Computed values

1. CaMnB$_{2}$O$_{6}$ (R-3, no. 148), absolute temperature 600 K: r2SCAN+U lattice component of thermal conductivity (κ$_{l}$) 6.6 W m⁻¹ K⁻¹, κ$_{lat}$ without phonon-isotope scattering 6.7 W m⁻¹ K⁻¹, phonon thermal conductivity κ$_{ph}$ in grains of size 100 nm 5.2 W m⁻¹ K⁻¹, thermal diffusivity of the lattice 1.9 mm²/s, C$_{V}$/V 3.48 MJ/(m³ K), heat-capacity-weighted anharmonic phonon linewidth as a percentage of frequency 2.1
2. Pb$_{3}$P$_{4}$O$_{13}$ (P-1, no. 2), absolute temperature 300 K: DFT-r2SCAN lattice component of thermal conductivity (κ$_{l}$) 0.83 W m⁻¹ K⁻¹, κ$_{lat}$ without phonon-isotope scattering 0.83 W m⁻¹ K⁻¹, phonon thermal conductivity κ$_{ph}$ in grains of size 100 nm 0.78 W m⁻¹ K⁻¹, thermal diffusivity of the lattice 0.41 mm²/s, C$_{V}$/V 2.03 MJ/(m³ K), heat-capacity-weighted anharmonic phonon linewidth as a percentage of frequency 5.7
3. LaSr$_{2}$SbO$_{6}$ (R-3, no. 148), absolute temperature 300 K: DFT-r2SCAN lattice thermal conductivity along the a axis 1.5 W m⁻¹ K⁻¹, b-axis lattice thermal conductivity 1.5 W m⁻¹ K⁻¹, LTC along the c-axis 1.2 W m⁻¹ K⁻¹
4. GeSiS4 (I-4), at 600 K: DFT-r2SCAN lattice component of thermal conductivity (κ$_{l}$) 4.3 W m⁻¹ K⁻¹, κ$_{lat}$ without phonon-isotope scattering 4.3 W m⁻¹ K⁻¹, phonon thermal conductivity κ$_{ph}$ in grains of size 100 nm 3.1 W m⁻¹ K⁻¹, thermal diffusivity of the lattice 2.5 mm²/s, C$_{V}$/V 1.70 MJ/(m³ K), heat-capacity-weighted anharmonic phonon linewidth as a percentage of frequency 1.8